DFT results

When amorphous Sn66Zn29Si5 oxide is calculated with r²SCAN+rVV10 (remark: a learned potential made the glass; this method failed its lab check; its conductivities tend to be low), the Allen-Feldman thermal conductivity (600 K) is 0.891 W/(m K).
When a-Ge7Sb35Se8S50 (at.%) is calculated with r²SCAN+rVV10 (remark: a learned potential made the glass; this method failed its lab check; its conductivities tend to be low), the Allen-Feldman thermal conductivity (100 K) is 0.147 W/(m K), the Allen-Feldman thermal conductivity (150 K) is 0.162 W/(m K), the Allen-Feldman thermal conductivity (200 K) is 0.169 W/(m K), the Allen-Feldman thermal conductivity (250 K) is 0.173 W/(m K), the Allen-Feldman thermal conductivity (400 K) is 0.178 W/(m K) and the Allen-Feldman thermal conductivity (500 K) is 0.180 W/(m K).
When amorphous Ge45As6Se49 is calculated with r²SCAN+rVV10 (remark: a learned potential made the glass; this method failed its lab check; its conductivities tend to be low), the Allen-Feldman thermal conductivity (100 K) is 0.169 W/(m K), the Allen-Feldman thermal conductivity (150 K) is 0.181 W/(m K), the Allen-Feldman thermal conductivity (200 K) is 0.187 W/(m K), the Allen-Feldman thermal conductivity (250 K) is 0.189 W/(m K), the Allen-Feldman thermal conductivity (400 K) is 0.193 W/(m K) and the Allen-Feldman thermal conductivity (500 K) is 0.193 W/(m K).
When amorphous C85H15 at 2.180 g/cm³ is calculated with r²SCAN+rVV10 (remark: a learned potential made the glass; this method failed its lab check; its conductivities tend to be low), the Allen-Feldman thermal conductivity (600 K) is 2.32 W/(m K).